DFT results

According to r2SCAN+rVV10, FeTaCSe2 [P3m1] has a unit-cell volume (5 atoms) of 78.32 Å³.
At the DFT (r2SCAN) level, IrFePb2O8 [Cmmm, no. 65] shows a unit-cell volume (24 atoms) of 296.4 Å³.
At the optB88-vdW level, magnesium hexafluorosilicate [Fm-3m, no. 225] shows a unit-cell volume of 409.1 Å³, a number of atoms in the cell of 32 and a volume per atom of 12.78 Å³.
According to DFT (r2SCAN), LBO (lithium triborate) has a unit-cell volume of 319.7 Å³ and a number of formula units Z of 4.
According to DFT (r2SCAN), Ga7Sr2Ge [P-4m2, no. 115] has a unit-cell volume (10 atoms) of 212.9 Å³.
According to revPBE, B4 magnesium oxide has a unit-cell volume of 49.97 Å³ and a number of formula units Z of 2.
According to hybrid DFT (HSE06), Mg2SiO4 [Fd-3m] has a unit-cell volume (Z = 8) of 523.6 Å³.
At the PET-OMAD-S (machine-learned potential) level, Sn3Ge7Si2 [Cm, no. 8] shows a unit-cell volume of 598.5 Å³ and a number of formula units Z of 2.